First-principles data

DFT (PBEsol) gives SrMoO4 (I4/mcm) a volume of the conventional unit cell (24 atoms) of 342.8 Å³ and a volume per atom of 14.28 Å³. DFT (r2SCAN) gives monoclinic Ba$_2$HfOS$_3$ (C2/m, #12) a volume of the conventional unit cell (56 atoms) of 1374 Å³. hybrid DFT (HSE06) gives tetragonal HfTa$_2$Nb$_3$C$_6$ (P4/mmm, #123) a volume of the conventional unit cell (12 atoms) of 134.8 Å³ and a volume per atom of 11.24 Å³. DFT (r2SCAN) predicts that cubic NbFeRuGa (F$\bar{4}$3m, #216) has a volume of the conventional unit cell of 220.5 Å³ and a number of formula units Z of 4. DFT (r2SCAN) predicts that orthorhombic Ti$_5$Sn (Cmmm, #65) has a volume of the conventional unit cell of 215.4 Å³ and a number of atoms in the cell of 12. DFT (r2SCAN) gives orthorhombic Sn$_2$GeO$_6$ (Pnnm, #58) a volume of the conventional unit cell (Z = 2) of 200.5 Å³. DFT-LDA predicts that tetragonal Zr$_5$SiN$_8$ (I$\bar{4}$, #82) has a volume of the conventional unit cell (Z = 2) of 355.8 Å³ and a volume per atom of 12.71 Å³. r²SCAN+rVV10 gives orthorhombic Ag$_2$SnSe$_2$S (Cmc2$_1$, #36) a volume of the conventional unit cell of 624.7 Å³ and a number of atoms in the cell of 24. PET-OMat-S (machine-learned potential) predicts that tetragonal BaAu$_2$O$_4$ (I4$_1$/a, #88) has a volume of the conventional unit cell (28 atoms) of 447.6 Å³. MACE-MPA-0 (machine-learned potential) predicts that monoclinic Sn$_3$Se$_4$ (C2/m, #12) has a volume of the conventional unit cell of 409.5 Å³ and a number of atoms in the cell of 14. DFT (r2SCAN) predicts that trigonal CaRh$_2$S$_6$ (P$\bar{3}$1m, #162) has a volume of the conventional unit cell (Z = 1) of 173.3 Å³. DFT (r2SCAN) gives Sc2O3 (P-3m1) a volume of the conventional unit cell of 54.94 Å³ and a number of formula units Z of 1. DFT (r2SCAN) gives orthorhombic KSr(BH$_4$)$_3$ (Pna2$_1$, #33) a volume of the conventional unit cell of 737.1 Å³ and a number of formula units Z of 4. DFT (r2SCAN) gives monoclinic Sb$_2$O$_3$ (P2$_1$/c, #14) a volume of the conventional unit cell of 378.6 Å³ and a number of atoms in the cell of 20. DFT (r2SCAN) gives tetragonal CaY$_3$ON$_3$ (P4/mmm, #123) a volume of the conventional unit cell (Z = 1) of 115.9 Å³. r²SCANh gives tetragonal Ge$_2$Si (P4$_3$2$_1$2, #96) a volume of the conventional unit cell of 238.3 Å³, a number of atoms in the cell of 12 and a volume per atom of 19.86 Å³. vdW-DF2 predicts that tetragonal CdSnZn$_2$Te$_4$ (I$\bar{4}$, #82) has a volume of the conventional unit cell (Z = 2) of 612.3 Å³. r²SCAN+rVV10 gives trigonal Co$_4$Pd$_3$Ni$_3$ (P3m1, #156) a volume of the conventional unit cell of 120.2 Å³ and a number of formula units Z of 1. DFT (r2SCAN) gives LiIn4Se5 (R-3m) a volume of the conventional unit cell (hexagonal axes) of 1474 Å³ and a number of atoms in the cell of 60. DFT (PBEsol) gives cubic Fr$_2$NaTlF$_6$ (Fm$\bar{3}$m, #225) a volume of the conventional unit cell of 747.6 Å³, a number of formula units Z of 4 and a volume per atom of 18.69 Å³. SevenNet-0 (machine-learned potential) predicts that orthorhombic KTiSn$_2$O$_6$ (Amm2, #38) has a volume of the conventional unit cell (20 atoms) of 396.4 Å³. DFT (PBEsol) gives Ba2SrScO6 (Fm-3m) a volume of the conventional unit cell of 660.8 Å³, a number of atoms in the cell of 40 and a volume per atom of 16.52 Å³. DFT (PBEsol) predicts that ZnSe has a volume of the conventional unit cell (8 atoms) of 178.6 Å³. DFT-LDA gives cubic MgRuIrGa (F$\bar{4}$3m, #216) a volume of the conventional unit cell of 217.6 Å³ and a number of atoms in the cell of 16.